At the r²SCAN level, Sc incorporated on Al or Ga sites at the Al0.5Ga0.5As/GaAs(001) heterojunction interface (1.56×10¹⁴ cm⁻²) shows an energy of segregation to the interface from within GaAs of -0.10 eV, an energy of segregation to the interface from within Al0.5Ga0.5As of 0.04 eV, a solute energy within Al0.5Ga0.5As referenced to that within GaAs of -0.13 eV and a band offset shift (Al0.5Ga0.5As − GaAs) of 0.02 eV. At the r²SCAN level, B substituting for Si at the interface between CaF2 and the Si(111) substrate (0.49×10¹⁴ cm⁻²) (remark: an idealized interface; this method failed its lab check) shows an energy change on moving the impurity from bulk silicon to the interface of 0.05 eV. According to r²SCAN, Fe incorporated on Al or Ga sites at the AlN/GaN(0001) heterojunction interface (2.85×10¹⁴ cm⁻²) has an energy of segregation to the interface from within GaN of -0.07 eV, an energy of segregation to the interface from within AlN of 0.00 eV, a solute energy within AlN referenced to that within GaN of -0.07 eV and a band offset shift (AlN − GaN) of -0.07 eV. According to HSE, W in place of Ti at the interface of C49-TiSi2(010) on Si(001) (1.69×10¹⁴ per cm²) (remark: the contact is strongly strained; an idealized interface; the same calculation in r2SCAN failed its lab check) has a dopant energy at the interface minus that in bulk C49-TiSi2 of -0.93 eV. At the HSE level, selenium replacing germanium at the interface between NiGe(001) and Ge(001) (1.03×10¹⁴ cm⁻²) (remark: a nearly equal site gives another shift; the contact is strongly strained; the reference site may not be converged; an idealized interface; the same calculation in r2SCAN failed its lab check) shows an energy change on moving the impurity from bulk germanium to the interface of -2.20 eV, an energy of segregation to the interface from within NiGe of -1.19 eV and a partitioning energy (bulk NiGe minus bulk Ge) of -1.01 eV. According to HSE, Si incorporated on Ga or In sites at the In0.5Ga0.5As/InP(001) heterojunction interface (1.43×10¹⁴ cm⁻²) (remark: another sort of site lies lower) has an energy of segregation to the interface from within In0.5Ga0.5As of 0.03 eV. At the HSE level, C_Si at the C49-TiSi2(131)/Si(111) interface (1.3×10¹⁴ cm⁻²) (remark: another sort of site lies lower; an idealized interface; the same calculation in r2SCAN failed its lab check) shows an energy change on moving the impurity from bulk silicon to the interface of -0.61 eV, a dopant energy at the interface minus that in bulk C49-TiSi2 of -1.31 eV, an impurity energy difference between bulk C49-TiSi2 and bulk Si, E(C49-TiSi2) − E(Si) of 0.70 eV and an electron barrier change due to interface doping, ΦBn(doped) − ΦBn(clean) of -0.05 eV. At the HSE level, Bi substituting for Ge or Si at the NiSi0.5Ge0.5(010)/Si0.5Ge0.5(001) interface (1.62×10¹⁴ cm⁻²) (remark: the reference site may not be converged; an idealized interface; the same calculation in r2SCAN failed its lab check) shows an energy of segregation to the interface from within Si0.5Ge0.5 of -1.03 eV, an energy of segregation to the interface from within NiSi0.5Ge0.5 of -0.96 eV and a solute energy within NiSi0.5Ge0.5 referenced to that within Si0.5Ge0.5 of -0.07 eV.